crystal	symmetry	case	theory	remark	result
MgHg2S3	Imm2	(010) surface plane, HgS termination above MgS, from the bulk band edges	r2SCAN+rVV10	-	surface electron affinity 5.4 eV
GeSbTe3	R-3	(10-14) surface plane, Te termination above Te, Sb and Ge, from the bulk band edges	r2SCAN+rVV10	-	surface electron affinity 4.5 eV
Ag2HgSiTe2Se2	C2	(100) surface plane, Ag termination above Te, from the bulk band edges	HSE06	-	surface electron affinity 4.2 eV
tellurium dioxide	Fdd2	(100) surface plane, 9.7 Å thin film	HSE06	-	surface electron affinity 3.2 eV
SbTeCl	-	sheet	HSE06	doubtful	electron affinity 3.8 eV
Mo3S2Se4	-	isolated sheet	HSE06	doubtful	electron affinity 3.6 eV
ordered Cd0.25Zn0.75Se	Amm2	(010) surface plane, Se termination above 2 Zn, from the bulk band edges	HSE06	-	surface electron affinity 4.2 eV
pyrite-type osmium disulfide	Pa-3	(110) surface plane, S termination above Os2S2, from the bulk band edges	HSE06	-	surface electron affinity 5.1 eV
Ag2Ga2Te3Se	C2	(11-1) surface plane, Se termination above AgGa, from the bulk band edges	HSE06	-	surface electron affinity 4.3 eV
Ba2Mg12Sn7	P-3	(10-10) surface, ending in Mg over Sn and Ba, from the bulk band edges	HSE06	-	surface electron affinity 3.0 eV
Sr2LuNbO6 double perovskite	-	(010) surface plane, 5.8 Å thin film	PBEsol	-	surface electron affinity 1.7 eV
zinc hexafluorostannate	R-3	(01-12) surface plane, a half layer of F termination above 2 F and ZnSn, from the bulk band edges	r2SCAN	-	surface electron affinity 5.9 eV
RbNaTlBi	R3m	(11-20) surface plane, 5.3 Å thin film	PBEsol	-	surface electron affinity 1.8 eV
SrOs2O6	P-31m	(11-20) surface plane, 10.6 Å thin film	PBEsol	doubtful: the cells may differ in a second way, such as a distortion that only some of them made, so their differences needn't come from the stated change	surface electron affinity 4.6 eV
Cd2SnSiP4	I-4	(001) surface plane, a half layer of CdSn termination above 2 P, from the bulk band edges	HSE06	-	surface electron affinity 2.8 eV
C20H32CdN4O6S2	P-1	(110) surface plane, OH2 termination above OH2 and CH, from the bulk band edges	r2SCAN+rVV10	-	surface electron affinity 2.9 eV
Li2(BH4)(NH2)	R-3	(11-20) surface plane, H termination above 2 H and Li, from the bulk band edges	HSE06	-	surface electron affinity 0.9 eV
Y3AlO6	R-3	(11-20) surface plane, a half layer of O termination above Y, from the bulk band edges	HSE06	-	surface electron affinity -0.2 eV
CdZnTeSe	Cc	(010) surface plane, ZnSe termination above CdTe, from the bulk band edges	HSE06	-	surface electron affinity 4.1 eV
Hf2Pt2S3Se5	-	isolated sheet	r2SCAN	doubtful	electron affinity 5.0 eV
calcium monophosphide	P-62m	(10-11) surface plane, a half layer of Ca termination above CaP, from the bulk band edges	HSE06	-	surface electron affinity 1.9 eV
ZnCrF6	R-3	(0001) surface, ending in half a plane of Zn over 3 F, from the bulk band edges	r2SCAN+U	-	surface electron affinity 8.4 eV
LiMnF4	P2_1/c	(001) surface plane, 13.1 Å thin film	LDA+U	-	surface electron affinity 5.6 eV
Ba6SnNb4O18	R-3m	(10-14) surface plane, BaO termination above Ba, from the bulk band edges	HSE06	-	surface electron affinity 0.9 eV